Computed values

formula	space group	theory	result
ordered SrMg0.5Hg0.5Sn	P3m1, no. 156	HSE06 with spin-orbit coupling	band gap by HSE06 with spin-orbit coupling 0.00 eV
beta-PbO2	-	HSE06 with spin-orbit coupling	band gap by HSE06 with spin-orbit coupling 0.03 eV; inversion energy by HSE06 (negative if inverted) 0.17 eV